We ran DFT-r2SCAN on rocksalt titanium monocarbide (+1.2% biaxial strain in the (001) plane) and found that its computed E_g is 0.0 eV.
We ran DFT-r2SCAN on OsY₂La₂Br₄ (space group C2/c) and found that its calculated density is 5.67 g/cc, its energy relative to the most stable decomposition products is 33 meV atom⁻¹ and its energy of cohesion is 4.76 eV/atom.
We ran the study of a defect (r²SCAN+rVV10, against HSE06's band edges) on the point defect Hᵢ in BiCa₂I (space group R3̄m) and found that its ΔH_f of the defect at E_F = E_VBM + E_g/2 in its most favorable growth limit is 1.09 eV and its defect formation energy of interstitial hydrogen in the +1 charge state for E_F at the top of the valence band is 0.96 eV.
When AlCuNi (space group P3m1) is calculated with MACE-MPA-0 (machine-learned potential), the lowest q = 0 optical phonon frequency ν_opt (minus sign if imaginary) is 107.0 1/cm.
When In₆Sr (space group P4/nbm) is calculated with r²SCAN, for the best-conducting or the mean polarisation, the energy of the lowest-lying plasmon mode for the most conducting or the mean polarization is 10.97 eV.
We ran r²SCAN+rVV10 on Cs3Na2Cl5 (space group P4/mmm) and found that its E_form is -2.1 eV/atom.
When a free-standing 2D crystal of 24H-cadmium(II) iodide (space group P3m1) (2 layers) is calculated with PBE+D3(BJ), the cleavage energy is 0.2 J/m^2.
When ordered Mg₀.₅Hg₀.₅O (space group P4̄m2) is calculated with HSEsol, the computed E_g is 1.1 eV.
When aphthitalite (tripotassium sodium disulfate) is calculated with DFT-PBE, the magnetic moment is 0.0 μ_B/atom.
We ran DFT-HSE06 on AlO(OH) (space group Pmn21) and found that its ε_∞ is 2.98, its lowest zone-center optical phonon frequency is 285 1/cm and its frequency of the highest optical mode at the Γ point (LO–TO splitting included) is 3056 1/cm.
When ordered Hf₀.₅Zr₀.₅O₂ (space group Pc) is calculated with G0W0 from r²SCAN, the min. E_g^dir (G0W0, r2SCAN start) is 6.32 eV and the direct QP gap minus fundamental QP gap (G_0W_0 from r2SCAN) is 0.28 eV.
When GaRhRuGe₂ (space group P4̄c2) is calculated with DFT-HSE06, the computed minimum direct band gap is 0.48 eV.
We ran G0W0 from r²SCAN (with r²SCAN's spin-orbit coupling added) on OsLi₄H₆ (space group R3̄c) and found that its computed spin-orbit-corrected G0W0 minimum direct gap is 4.39 eV and its computed energy of the minimum direct gap above E_g in G₀W₀ with SO coupling is 0.00 eV.
We ran DFT-r2SCAN on Ga₂Sc₂As₃N (space group I4/mmm) (on the lattice of Sc2In2As3N) and found that its computed E_g is 0.0 eV.
When TiPbSe₃ (space group P4mm) is calculated with DFT (LDA) (remark: doubtful: it includes the strain energy of another functional's geometry), the E_form is -0.7 eV/atom.
When C15 Pt₂Y is calculated with DFT-PBE, the magnetic moment is 0.0 μ_B/atom.
We ran DFT-PBEsol on Al₂CuRu (space group P4/mmm) and found that its (ρλ)_avg over directions is 11.97 10⁻¹⁶ Ω m², its resistivity–mean free path product in the basal plane is 11.95 10⁻¹⁶ Ω m², its ρ_0λ along c is 12.01 10⁻¹⁶ Ω m², its Voigt-Reuss-Hill Poisson ratio ν_VRH is 0.274, its aggregate compressional wave velocity V_P is 6.495 km/s and its transverse acoustic velocity v_T in polycrystalline form is 3.623 km/s.
We ran DFT-r2SCAN on GaInTe₅ (space group I4̄) and found that its ε_∞ is 12.77.
We ran DFT-r2SCAN on V₂CuNaO₆ (space group I222) and found that its calculated density is 4.75 g/cc, its energy relative to the most stable decomposition products is 61 meV atom⁻¹, its energy of cohesion is 5.29 eV/atom and its D(E_F) is 0.16 per eV per atom.
We ran r²SCAN+U on MnO (manganese monoxide) (space group Iba2) and found that its computed minimum direct band gap is 1.29 eV.
When Cd2STe (space group P-4m2) (-0.75% biaxial strain in the (001) plane) is calculated with DFT-PBEsol, the single-crystal elastic constant C33 is 63.54 GPa, the single-crystal elastic constant C44 is 19.14 GPa, the strain energy is 0.494 meV atom⁻¹, the mean in-plane normal stress in the tension-positive convention is -0.366 GPa, the Voigt-Reuss-Hill Poisson ratio ν_VRH is 0.369 and the aggregate compressional wave velocity V_P is 3.594 km/s.
When hexagonal vanadium diboride is calculated with DFT-PBE, the near-Fermi-level density of states (DOS, window half-width ≈ 0.2 eV) is 0.394 states/eV per atom, the average Fermi velocity is 5.025 10⁵ m/s, the intraband plasma frequency ω_p (isotropic average) is 6.131 eV, the Drude plasma frequency for light polarized in the basal plane is 5.836 eV, the free-carrier plasma energy in the c direction is 6.683 eV and the (ρλ)_avg over directions is 7.121 10⁻¹⁶ Ω m².
When AuAg2Cd (space group P-3m1) is calculated with PET-MAD-S 1.6 (machine-learned potential), the lowest q = 0 optical phonon frequency ν_opt (minus sign if imaginary) is 44.75 1/cm.
We ran DFT-r2SCAN on Be₄PtIr₄Os (space group P4/mmm) and found that its magnetic moment is 0.0 μ_B/atom.
We ran DFT-r2SCAN on ZrHfSiN₃ (space group I4mm) and found that its ρ_0λ along c is 102.4 10⁻¹⁶ Ω m².
We ran DFT-r2SCAN on KMoO₆P (space group Fddd) and found that its calculated density is 3.26 g/cc, its energy relative to the most stable decomposition products is -4 meV atom⁻¹ and its energy of cohesion is 5.31 eV/atom.
When InGaN2 (space group P3m1) is calculated with revPBE+D3(BJ), the hole effective mass m_h* harmonically averaged over directions is 0.179 m0.
We ran r²SCAN+rVV10 on ThAsBr (space group Pmmn) and found that its atomic volume is 33 Å³ per atom.
When Ga₃₇Zn₂Rh₅ (space group P422) (wavelength: 633, thickness: 10) is calculated with DFT-r2SCAN, the plasma energy (minimum over polarisation directions) is 3.01 eV, the principal plasma energy ratio ħω_p,mid/ħω_p,max is 1, the 633 nm reflectivity is 70 %, the localised surface plasmon Q factor (−ε_1/ε_2) for 633 nm light is 0.43, the CIELAB lightness is 87 and the color coordinate a* is 0.00.
We ran DFT-PBE on ordered Hg₀.₅Zn₀.₅S (space group P6₃mc) and found that its hole effective mass m_h* harmonically averaged over directions is 0.182 m0.
When Rb2FeCl4 (space group I4/mmm) is calculated with r²SCAN+U+rVV10, the calculated density is 3.10 g/cc and the energy relative to the most stable decomposition products is -7 meV atom⁻¹.
When SnBaK₂Se₄ (space group I4̄2m) is calculated with at 0 K, r²SCAN, the largest clamped electro-optic coefficient is 3.40 pm/V, the maximum n³r (clamped) is 35.5 pm/V and the max. n³r^S/ε (ε parallel to the field) is 3.40 pm/V.